Computed values

Within r²SCAN, TiCo3 (I4/mmm, No. 139) is found to have a volume of the unit cell of 94.64 Å³ and a number of atoms in the cell of 8.

Within GGA-PBEsol, Cd2HgO3 (R-3m) is found to have a volume of the conventional unit cell (hexagonal axes) of 268.8 Å³ and a number of atoms in the cell of 18.

Within r²SCAN, Ir2Zn2B (Cmcm, No. 63) is found to have a unit cell volume of 759.0 Å³ and a number of atoms in the cell of 60.

PtAg3 (Pm-3m, No. 221) was studied in rev-vdW-DF2, where its unit cell volume (4 atoms) equals 67.37 Å³.